Holes in β-gallium selenide was studied in r2SCAN + SOC, where its Seebeck coefficient at 900 K and a carrier concentration of 1e+18 cm⁻³ equals 579 μV K⁻¹, its Seebeck coefficient at 900 K and a carrier concentration of 1e+19 cm⁻³ equals 382 μV K⁻¹ and its Seebeck coefficient at 900 K and a carrier concentration of 1e+20 cm⁻³ equals 193 μV K⁻¹. Within HSE06, trigonal MgHgZn2Te4 (P3m1) (ε_biax = -2% in the (0001) plane) is found to have a unit-cell edge length a of 4.375 Å, a unit-cell parameter c of 14.91 Å, a density of 5.819 g/cm^3, an average distance from each atom to its closest neighbor of 2.689 Å, a minimum first-shell coordination distance d_min of Te of 2.658 Å and a maximum first-shell Te–neighbour separation r_max of 2.802 Å.